DFT results

Task: estimate the DFT-r2SCAN result for Rh2PtSb [#71].
Answer: convex hull distance ΔE_hull 89 meV/atom, cohesive energy (E_coh) 4.98 eV/atom, density of states at the Fermi energy 1.09 per eV per atom, Sommerfeld parameter γ from the bare DOS at E_F 10.24 mJ/(mol K²), crystallographic density D_x 13.86 g cm⁻³ and energy of formation including the spin-orbit interaction -0.187 eV/atom

Task: estimate the DFT-r2SCAN result for SrMgAlSn2 [#119].
Answer: convex hull distance ΔE_hull 62 meV/atom, cohesive energy (E_coh) 3.10 eV/atom, density of states at the Fermi energy 0.32 per eV per atom, Sommerfeld parameter γ from the bare DOS at E_F 3.75 mJ/(mol K²), crystallographic density D_x 4.61 g cm⁻³ and energy of formation including the spin-orbit interaction -0.374 eV/atom

Task: estimate the DFT-r2SCAN result for LaNiAuSn2 [#129].
Answer: convex hull distance ΔE_hull 0.0 meV/atom, cohesive energy (E_coh) 4.38 eV/atom, density of states at the Fermi energy 0.36 per eV per atom, Sommerfeld parameter γ from the bare DOS at E_F 4.30 mJ/(mol K²), crystallographic density D_x 9.55 g cm⁻³ and energy of formation including the spin-orbit interaction -0.675 eV/atom

Q: What does DFT-r2SCAN give for AgPd4O8 [#12]?
A: The convex hull distance ΔE_hull is 94 meV/atom, the cohesive energy (E_coh) is 3.62 eV/atom, the density of states at the Fermi energy is 0.33 per eV per atom, the Sommerfeld parameter γ from the bare DOS at E_F is 10.1 mJ/(mol K²) and the crystallographic density D_x is 6.07 g cm⁻³.

Q: What does DFT-r2SCAN give for NiV2S4 [#12]?
A: The convex hull distance ΔE_hull is 10 meV/atom, the cohesive energy (E_coh) is 4.71 eV/atom, the density of states at the Fermi energy is 0.22 per eV per atom, the Sommerfeld parameter γ from the bare DOS at E_F is 3.57 mJ/(mol K²) and the crystallographic density D_x is 4.26 g cm⁻³.

Task: estimate the DFT-r2SCAN result for Y5ZrN6 [C2/m].
Answer: convex hull distance ΔE_hull 0.0 meV/atom, cohesive energy (E_coh) 6.56 eV/atom, density of states at the Fermi energy 0.13 per eV per atom, Sommerfeld parameter γ from the bare DOS at E_F 3.6 mJ/(mol K²) and crystallographic density D_x 6.09 g cm⁻³

Q: What does r²SCAN+rVV10 give for 4Hb-TaS2 [#194]?
A: The convex hull distance ΔE_hull is 0.0 meV/atom, the density of states at the Fermi energy is 0.41 per eV per atom, the Sommerfeld parameter γ from the bare DOS at E_F is 2.88 mJ/(mol K²), the crystallographic density D_x is 7.01 g cm⁻³ and the energy of formation including the spin-orbit interaction is -1.200 eV/atom.
When TaS2 (1T, P-3m1) is measured, the Sommerfeld coefficient is 2.7 mJ/(mol K²) (quenched with excess S; low-temperature points deviate upward, low-temperature heat capacity). When TaS2 (hexagonal) is measured, the density is 6.86 g/cm³ (298 K) and the formation enthalpy is -354 kJ/mol, or -1.223 eV/atom (298 K).

Task: estimate the DFT-r2SCAN result for PuGe3 [#221].
Answer: convex hull distance ΔE_hull 16 meV/atom, cohesive energy (E_coh) 4.11 eV/atom, density of states at the Fermi energy 0.79 per eV per atom, Sommerfeld parameter γ from the bare DOS at E_F 7.44 mJ/(mol K²), crystallographic density D_x 9.94 g cm⁻³ and energy of formation including the spin-orbit interaction -0.383 eV/atom
As measured, it has a density of 10.07 g/cm³ (AuCu3 type, X-ray).

Q: What does DFT-r2SCAN give for Pt2Cu2ZnGa2 [#12]?
A: The convex hull distance ΔE_hull is 62 meV/atom, the cohesive energy (E_coh) is 4.16 eV/atom, the density of states at the Fermi energy is 0.21 per eV per atom, the Sommerfeld parameter γ from the bare DOS at E_F is 3.43 mJ/(mol K²), the crystallographic density D_x is 12.43 g cm⁻³ and the energy of formation including the spin-orbit interaction is -0.380 eV/atom.

Task: estimate the DFT-r2SCAN result for La10In3Sn3 [#189].
Answer: convex hull distance ΔE_hull 38 meV/atom, cohesive energy (E_coh) 4.17 eV/atom, density of states at the Fermi energy 0.67 per eV per atom, Sommerfeld parameter γ from the bare DOS at E_F 25.4 mJ/(mol K²), crystallographic density D_x 6.21 g cm⁻³ and energy of formation including the spin-orbit interaction -0.661 eV/atom

Q: What does DFT-r2SCAN give for Mg2TaCo5B2 [#127]?
A: The convex hull distance ΔE_hull is 109 meV/atom, the cohesive energy (E_coh) is 4.88 eV/atom, the density of states at the Fermi energy is 0.29 per eV per atom, the Sommerfeld parameter γ from the bare DOS at E_F is 6.8 mJ/(mol K²), the crystallographic density D_x is 8.14 g cm⁻³ and the energy of formation including the spin-orbit interaction is -0.146 eV/atom.

Q: What does DFT-r2SCAN give for Fe7C3 [#186]?
A: The convex hull distance ΔE_hull is 200 meV/atom, the cohesive energy (E_coh) is 5.35 eV/atom, the density of states at the Fermi energy is 0.46 per eV per atom, the Sommerfeld parameter γ from the bare DOS at E_F is 10.9 mJ/(mol K²) and the crystallographic density D_x is 7.77 g cm⁻³.
In experiments on it, the density is 7.61 g/cm³ (hexagonal, 300 K).

Q: What does DFT-r2SCAN give for ReTcO6 [Fm-3m]?
A: The convex hull distance ΔE_hull is 4 meV/atom, the cohesive energy (E_coh) is 5.47 eV/atom, the density of states at the Fermi energy is 0.24 per eV per atom, the Sommerfeld parameter γ from the bare DOS at E_F is 4.56 mJ/(mol K²), the crystallographic density D_x is 6.03 g cm⁻³ and the energy of formation including the spin-orbit interaction is -1.611 eV/atom.

Task: estimate the DFT-r2SCAN result for LaMnRuC2 [#119].
Answer: convex hull distance ΔE_hull 150 meV/atom, cohesive energy (E_coh) 5.85 eV/atom, density of states at the Fermi energy 0.44 per eV per atom, Sommerfeld parameter γ from the bare DOS at E_F 5.25 mJ/(mol K²) and crystallographic density D_x 7.59 g cm⁻³

Q: What does DFT-r2SCAN give for La8Co2S [#12]?
A: The convex hull distance ΔE_hull is 107 meV/atom, the cohesive energy (E_coh) is 4.36 eV/atom, the density of states at the Fermi energy is 0.86 per eV per atom, the Sommerfeld parameter γ from the bare DOS at E_F is 22.3 mJ/(mol K²) and the crystallographic density D_x is 6.16 g cm⁻³.

Task: estimate the DFT-r2SCAN result for Ba2Au4Ga3Sb [#115].
Answer: convex hull distance ΔE_hull 63 meV/atom, cohesive energy (E_coh) 3.51 eV/atom, density of states at the Fermi energy 0.57 per eV per atom, Sommerfeld parameter γ from the bare DOS at E_F 13.4 mJ/(mol K²), crystallographic density D_x 9.69 g cm⁻³ and energy of formation including the spin-orbit interaction -0.642 eV/atom

Task: estimate the DFT-r2SCAN result for Mg2RhPt [#123].
Answer: convex hull distance ΔE_hull 15 meV/atom, cohesive energy (E_coh) 4.36 eV/atom, density of states at the Fermi energy 0.30 per eV per atom, Sommerfeld parameter γ from the bare DOS at E_F 2.84 mJ/(mol K²), crystallographic density D_x 9.58 g cm⁻³ and energy of formation including the spin-orbit interaction -0.699 eV/atom

Q: What does DFT-r2SCAN give for TiZnGa [#187]?
A: The convex hull distance ΔE_hull is 40 meV/atom, the cohesive energy (E_coh) is 3.38 eV/atom, the density of states at the Fermi energy is 0.37 per eV per atom, the Sommerfeld parameter γ from the bare DOS at E_F is 2.64 mJ/(mol K²) and the crystallographic density D_x is 6.73 g cm⁻³.

Q: What does DFT-r2SCAN give for PdV2S5 [#12]?
A: The convex hull distance ΔE_hull is 74 meV/atom, the cohesive energy (E_coh) is 4.36 eV/atom, the density of states at the Fermi energy is 0.19 per eV per atom, the Sommerfeld parameter γ from the bare DOS at E_F is 3.60 mJ/(mol K²) and the crystallographic density D_x is 4.35 g cm⁻³.

Q: What does DFT-r2SCAN give for MoCrRh4 [#38]?
A: The convex hull distance ΔE_hull is 57 meV/atom, the cohesive energy (E_coh) is 5.31 eV/atom, the density of states at the Fermi energy is 0.89 per eV per atom, the Sommerfeld parameter γ from the bare DOS at E_F is 12.60 mJ/(mol K²) and the crystallographic density D_x is 11.17 g cm⁻³.

Q: What does DFT-r2SCAN give for PdRhTe3 [#36]?
A: The convex hull distance ΔE_hull is 25 meV/atom, the cohesive energy (E_coh) is 3.68 eV/atom, the density of states at the Fermi energy is 0.63 per eV per atom, the Sommerfeld parameter γ from the bare DOS at E_F is 7.45 mJ/(mol K²), the crystallographic density D_x is 8.42 g cm⁻³ and the energy of formation including the spin-orbit interaction is -0.398 eV/atom.

Q: What does DFT-r2SCAN give for BaIr2O6 [#162]?
A: The convex hull distance ΔE_hull is 21 meV/atom, the cohesive energy (E_coh) is 5.11 eV/atom, the density of states at the Fermi energy is 0.10 per eV per atom, the Sommerfeld parameter γ from the bare DOS at E_F is 2.16 mJ/(mol K²), the crystallographic density D_x is 7.55 g cm⁻³ and the energy of formation including the spin-orbit interaction is -1.451 eV/atom.

Q: What does DFT-r2SCAN give for SrPdN [P42/mmc]?
A: The convex hull distance ΔE_hull is 62 meV/atom, the cohesive energy (E_coh) is 4.16 eV/atom, the density of states at the Fermi energy is 0.40 per eV per atom, the Sommerfeld parameter γ from the bare DOS at E_F is 2.82 mJ/(mol K²) and the crystallographic density D_x is 6.15 g cm⁻³.

Task: estimate the DFT-r2SCAN result for Sr2Ir3Ge [#166].
Answer: convex hull distance ΔE_hull 115 meV/atom, cohesive energy (E_coh) 5.22 eV/atom, density of states at the Fermi energy 0.53 per eV per atom, Sommerfeld parameter γ from the bare DOS at E_F 7.50 mJ/(mol K²), crystallographic density D_x 11.98 g cm⁻³ and energy of formation including the spin-orbit interaction -0.395 eV/atom